| compound | symmetry | method | states at the Fermi level per eV per atom of its element (Mn 3d) | states at the Fermi level per eV per atom of its element (Pd 4d) | states at the Fermi level per eV per atom of its element (Au 5d) | states at the Fermi level per eV per atom of its element (In 5s) | states at the Fermi level per eV per atom of its element (In 5p) |
|---|---|---|---|---|---|---|---|
| cubic MnPdAuIn | F$\bar{4}$3m, #216 | DFT-r2SCAN | 0.33 | 0.21 | 0.079 | 0.080 | 0.45 |